- PdIBr in P21/c, #14: r2SCAN+rVV10 Br quadrupolar coupling magnitude 274 MHz, highest nuclear quadrupole resonance frequency of bromine 140 MHz
- lucabindiite (KAs4O6Cl): r2SCAN+rVV10 As quadrupolar coupling magnitude 192 MHz, highest nuclear quadrupole resonance frequency of arsenic 96.1 MHz, EFG tensor eigenvalue Vzz for O 9.83 ×10²¹ V/m², oxygen electric field gradient (EFG) asymmetry parameter 0.88, O quadrupolar coupling magnitude 6.09 MHz, highest nuclear quadrupole resonance frequency of oxygen 1.64 MHz
- BiNbO4 in Pnna: r2SCAN Nb quadrupolar coupling magnitude 22.1 MHz, highest nuclear quadrupole resonance frequency of niobium 3.36 MHz
- CsTaN2 in I-42d: r2SCAN Ta quadrupolar coupling magnitude 164 MHz, highest nuclear quadrupole resonance frequency of tantalum 35.1 MHz, EFG tensor eigenvalue Vzz for N -2.16 ×10²¹ V/m², nitrogen electric field gradient (EFG) asymmetry parameter 0.12, N quadrupolar coupling magnitude 1.07 MHz, highest nuclear quadrupole resonance frequency of nitrogen 0.832 MHz
- MgAl2VO6 in P1, #1: r2SCAN+U V quadrupolar coupling magnitude 9.46 MHz, highest nuclear quadrupole resonance frequency of vanadium 2.03 MHz
- Pd7InS2 in I4/mmm, #139: r2SCAN S quadrupolar coupling magnitude 1.26 MHz, highest nuclear quadrupole resonance frequency of sulfur 0.632 MHz
- Sc3PdPt2In3 in P-62m, #189: r2SCAN Pd quadrupolar coupling magnitude 80.3 MHz, highest nuclear quadrupole resonance frequency of palladium 24.1 MHz, EFG tensor eigenvalue Vzz for In 8.40 ×10²¹ V/m², indium electric field gradient (EFG) asymmetry parameter 0.52, In quadrupolar coupling magnitude 157 MHz, highest nuclear quadrupole resonance frequency of indium 25.6 MHz
- Pd2PtB in Pmmn, #59: r2SCAN B quadrupolar coupling magnitude 0.528 MHz, highest nuclear quadrupole resonance frequency of boron 0.271 MHz
- CeTiGe in P4/nmm, #129: r2SCAN Ge quadrupolar coupling magnitude 10.2 MHz, highest nuclear quadrupole resonance frequency of germanium 1.71 MHz
- Ag2GaBSe4 in I-4, #82: r2SCAN B quadrupolar coupling magnitude 0.024 MHz, highest nuclear quadrupole resonance frequency of boron 0.012 MHz, EFG tensor eigenvalue Vzz for Se -22.4 ×10²¹ V/m², selenium electric field gradient (EFG) asymmetry parameter 0.92
- K2AuTaSe4 in Fddd, #70: r2SCAN+rVV10 Ta quadrupolar coupling magnitude 333 MHz, highest nuclear quadrupole resonance frequency of tantalum 68.7 MHz, EFG tensor eigenvalue Vzz for Se 17.5 ×10²¹ V/m², selenium electric field gradient (EFG) asymmetry parameter 0.30
- C16H18ClNO in P-1: r2SCAN+rVV10 N quadrupolar coupling magnitude 3.41 MHz, highest nuclear quadrupole resonance frequency of nitrogen 2.79 MHz, EFG tensor eigenvalue Vzz for Cl 34.6 ×10²¹ V/m², chlorine electric field gradient (EFG) asymmetry parameter 0.17, Cl quadrupolar coupling magnitude 68.4 MHz, highest nuclear quadrupole resonance frequency of chlorine 34.4 MHz